Computed values

Crystal	Space group	Case	Functional	Remark	Result
NbN (10-10) (P-6m2) on Cu3NbSe4 (100) (P-43m)	-	-	r2SCAN+rVV10	-	shortest distance across 1.87 Å
TiV3N4	Pm-3m	(110) slab, outermost layer TiVN2, subsurface V2N2	r2SCAN meta-GGA	-	work function 3.61 eV
CsTlGeSeS2	C2/m	-	r2SCAN+rVV10	-	field gradient Vzz (Ge) 6.97 ×10²¹ V/m²; field gradient's asymmetry (Ge) 0.86; quadrupole coupling size (Ge) 33.0 MHz; highest NQR line (Ge) 5.16 MHz; field gradient Vzz (Se) 33.9 ×10²¹ V/m²; field gradient's asymmetry (Se) 0.10
CoOs3Si6	P-4c2	-	r2SCAN meta-GGA	-	theoretical band gap 0.00 eV
CaIr2O6	P-31m	-	r2SCAN meta-GGA	-	gap slope with pressure -12.8 meV/GPa; theoretical gap slope with log volume 1.24 eV; theoretical least direct gap slope with log volume 0.89 eV; log moment slope with log volume 0.29; hydrostatic bulk modulus 96.9 GPa
Rb2AgCrCl6	Fm-3m	-	r2SCAN meta-GGA	-	largest atomic moment 2.75 μB; magnetisation 0.00 T; lead of parallel spins over the best other order -4 meV per magnetic atom
CeCoSb2	P4/nmm	-	r2SCAN meta-GGA	-	magnetisation 0.050 T; spin polarisation at Fermi level -65 %
YSc2GaC	P4/mmm	-	r2SCAN meta-GGA	-	field gradient Vzz (Ga) 2.88 ×10²¹ V/m²; field gradient's asymmetry (Ga) 0.00; quadrupole coupling size (Ga) 11.9 MHz; highest NQR line (Ga) 5.96 MHz; field gradient Vzz (C) 0.11 ×10²¹ V/m²; field gradient's asymmetry (C) 0.00
IrSb2	P2_1/c	substitutional C on the Sb site, site 4e at 0.16 0.64 0.32, in the growth that favours it most	r2SCAN with HSE06 band edges	-	formation energy with Fermi level at valence band top (charge +1) 3.54 eV; formation energy with Fermi level at valence band top (charge 0) 3.98 eV
Ca4BiAs2	I-42d	-	r2SCAN+rVV10	-	volume 27.2 Å³/atom
La5Ge2C2	Pbam	-	r2SCAN meta-GGA	may be too low, without LO-TO splitting	highest phonon frequency 1244 cm-1
Cu6I5Br	P3m1	(0001) surface	r2SCAN+rVV10	-	surface energy 0.14 J/m2
Mg14NiAlO16	P4/mmm	-	r2SCAN+U	-	mean electron mass 0.37 m_e
ScVNi2Sn2	Pmn2_1	-	HSE06 hybrid DFT	-	theoretical least direct gap 0.70 eV; theoretical band gap with spin-orbit coupling 0.55 eV; theoretical least direct gap with spin-orbit coupling 0.70 eV
GeNF	Cmc2_1	-	r2SCAN+rVV10	-	exfoliation energy 26.0 meV/Å²; exfoliation energy 68 meV/atom; exfoliation energy from a better stacking 27.9 meV/Å²; layer ionisation energy 8.89 eV; layer electron affinity 5.06 eV
Ba2UMg2As4	C2/m	-	r2SCAN+rVV10	-	field gradient Vzz (Ba) -2.47 ×10²¹ V/m²; field gradient's asymmetry (Ba) 0.25; quadrupole coupling size (Ba) 14.1 MHz; highest NQR line (Ba) 7.13 MHz; field gradient Vzz (Mg) 0.73 ×10²¹ V/m²; field gradient's asymmetry (Mg) 0.26
Ti6Ga2O	P-3m1	-	MACE-MPA-0 (machine-learned potential)	-	lowest optical phonon at the zone centre (negative if imaginary) 82.26 cm⁻¹
Pr2MoC2	P42/mnm	-	r2SCAN meta-GGA	-	plasma energy (a) 2.5 eV; plasma energy (c) 1.1 eV
ordered Mg2In2.5Al0.5	P4/m	-	r2SCAN meta-GGA	-	unscreened plasma energy of free electrons 8.02 eV; least unscreened plasma energy over polarisations 7.88 eV; lowest plasmon 11.69 eV; plasmonic quality −ε1/ε2 at 633 nm 1.6; sunlight absorbed by an opaque piece 14 %; daylight through a 10 nm film 13 %
Ba3Ca3As4P2	P-62m	-	r2SCAN+rVV10	-	mean Bader basin volume (Ba) 28.3 Å³; mean Bader basin volume (Ca) 16.2 Å³; mean Bader basin volume (As) 38.3 Å³; mean Bader basin volume (P) 38.1 Å³
TlBa2BiO6	C2/m	-	r2SCAN meta-GGA	-	electron density of states mass 0.56 m_e; effective density of conduction states at 300 K 1e+19 per cm³; distance to the next conduction band 4.94 eV; hole mass 0.84 m_e; hole density of states mass 2.5 m_e; effective density of valence states at 300 K 1e+20 per cm³
InCrSe3	Cmc2_1	-	r2SCAN+rVV10	-	energy above hull 33 meV/atom; cohesive energy 3.62 eV/atom; density 5.65 g/cm³
Ca3ZnO4	Cmmm	-	r2SCAN meta-GGA	-	energy above hull 87 meV/atom; cohesive energy 5.12 eV/atom; density 4.08 g/cm³
PrNiSi2	Cmcm	-	r2SCAN meta-GGA	-	nearest neighbours (Ni–Si) 2.32 Å; nearest neighbours (Pr–Si) 3.11 Å
NaNi(SO4)F	C2/c	-	r2SCAN+U	-	mean spins with what they induce (Ni) 2 μB
AlGaAs2 (112) (P-4m2) [zincblende (110)]/Bi12GeO20 (110) (I23) heterojunction	-	-	r2SCAN+rVV10 with HSE06 band edges	-	valence offset (film less substrate) 1.47 eV
Rb3Pr3P4S16	P-1	Pr vacancy, site 2i at 0.25 0.47 1.0	r2SCAN+rVV10 with HSE06 band edges	further charges may be stable; 4f levels left out	transition level above valence band (+3/+1) 0.26 eV; transition level below conduction band (+3/+1) 3.01 eV; transition level above valence band (+1/-1) 1.05 eV; transition level below conduction band (+1/-1) 2.22 eV; transition level above valence band (-1/-2) 1.78 eV; transition level below conduction band (-1/-2) 1.49 eV
ScTa6Nb2	P-3m1	-1% uniaxial strain along [11-20]	r2SCAN meta-GGA	-	lattice constant a 4.711 Å; lattice constant c 8.748 Å; density 13.10 g/cm³; mean distance to the nearest neighbour 2.811 Å; shortest distance from Nb to its first shell of neighbours 2.756 Å; longest distance from Nb to its first shell of neighbours 2.926 Å
Li3PtRh3O8	R-3m	-	r2SCAN meta-GGA	-	distance to the next valence band 0.13 eV
Sc2NiGa8	P4/mmm	-	r2SCAN meta-GGA	-	mean Bader charge (Sc) 1.41 e; mean Bader charge (Ni) -0.60 e; mean Bader charge (Ga) -0.28 e
A-La2O3	-	complex formed by substitutional Ge on the La site and substitutional N on the O site	r2SCAN meta-GGA	Ge_La–N_O(+6) may not be converged; Ge_La–N_O(+5) may not be converged	transition level above valence band (+6/+5) 0.38 eV
Ca2RuIrSi2	P-4m2	-	r2SCAN meta-GGA	-	unscreened plasma energy of free electrons 2.75 eV; least unscreened plasma energy over polarisations 2.01 eV; lowest plasmon 0.66 eV; width of clear window above plasmon 0.02 eV; sunlight absorbed by an opaque piece 53 %; daylight through a 10 nm film 34 %